HgZn4Te4S (I-4) by DFT (LDA) → volume of the conventional unit cell 528.4 Å³, number of atoms in the cell 20
LiVI3 (R3c) by DFT (PBE) → unit cell volume (hexagonal axes) 897.9 Å³, number of formula units Z 6
K2B2VO6 (R-3m) by PBE+U → cell volume (hexagonal axes, 33 atoms) 404.6 Å³
Nb7Ni6 (R-3m) by DFT (r2SCAN) → conventional cell volume (hexagonal axes) 558.5 Å³, number of formula units Z 3
Li2AgF3 (C2/m) by DFT (PBE) → conventional cell volume 267.7 Å³, number of formula units Z 4
iron(II) sulfide (P4/nmm) by hybrid DFT (HSE06) → cell volume (Z = 2) 89.32 Å³, volume per atom 22.33 Å³
Y5InTe4 (I4/m) by r2SCAN+rVV10 → unit-cell volume (Z = 2) 585.0 Å³
Hf3ZnN (Cmcm) by r2SCAN+rVV10 → unit cell volume (Z = 4) 322.8 Å³
InB5N6 (P-6m2) by PBE+D3(BJ) → unit cell volume (12 atoms) 135.3 Å³
Be2Mg4Te3Se2S (Cm) by PET-OMAD-S (machine-learned potential) → volume of the conventional unit cell 607.5 Å³, number of atoms in the cell 24
CdMgSSe (P3m1) by MACE-MPA-0 (machine-learned potential) → unit cell volume 106.9 Å³, number of atoms in the cell 4, volume per atom 26.73 Å³
Cd2AsCl (I-42d) by hybrid DFT (HSE06) → unit cell volume (Z = 4) 479.5 Å³
La2PdCu3Al4 (P-4m2) by DFT (r2SCAN) → unit cell volume (Z = 1) 189.4 Å³
MgAgAs-type LuAuSn by DFT (PBE) → unit cell volume (Z = 4) 293.5 Å³
KCuF3 (Pm-3m) by DFT (r2SCAN) → unit cell volume 64.40 Å³, number of atoms in the cell 5
ZnPt3O7 (R-3) by hybrid DFT (HSE06) → cell volume V (hexagonal axes) 800.6 Å³, number of atoms in the cell 66
Pb2MgBr6 (C2/m) by r2SCAN+rVV10 → unit cell volume (18 atoms) 535.1 Å³
Zr3TiO8 (I-42m) by rigid-ion Morse (force field) → volume of the unit cell 268.8 Å³, number of formula units Z 2, volume per atom 11.20 Å³
SiGe (Fm-3m) by PET-OMAD-S (machine-learned potential) → conventional cell volume 138.2 Å³, number of formula units Z 4
Au4Ag2Li3 (C2/m) by hybrid DFT (HSE06) → unit cell volume (Z = 2) 296.8 Å³
Ag2CdSnO4 (C2/m) by DFT (r2SCAN) → cell volume V 239.5 Å³, number of atoms in the cell 16
Ga5AlAs6 (P3m1) by DFT (PBEsol) → volume of the conventional unit cell (Z = 1) 272.8 Å³
Al2InF9 (P-3m1) by DFT (PBE) → unit cell volume (12 atoms) 168.7 Å³
VWSe3Te (P3m1) by r2SCAN+D3(BJ) → unit cell volume (Z = 1) 129.8 Å³, volume per atom 21.63 Å³